Computed values

ordered W0.4Mo0.6S0.8Se1.2 (Cm) | r²SCAN+D3(BJ) | unit cell volume: 585.6 Å³ | number of atoms in the cell: 30
CaCuV4O12 (P-1) | PET-OMat-S (machine-learned potential) | unit cell volume (18 atoms): 254.5 Å³
CuCd2InSe4 (I-42m) | r²SCAN | unit cell volume (16 atoms): 426.1 Å³
In3GaP4 (P3m1) | r²SCAN | unit cell volume: 195.0 Å³ | number of formula units Z: 1
BaPdSe (P213) | r²SCAN | unit cell volume (12 atoms): 324.8 Å³ | volume per atom: 27.07 Å³
CrO (P42/mmc) | PBEsol (remark: not the ground state) | unit cell volume (4 atoms): 44.67 Å³
BeGa2Te2 (P-3m1) | r²SCAN+rVV10 | unit cell volume: 998.8 Å³ | number of formula units Z: 8
Y2NiPtC (P4/mmm) | r²SCAN+rVV10 | unit cell volume: 87.64 Å³ | number of formula units Z: 1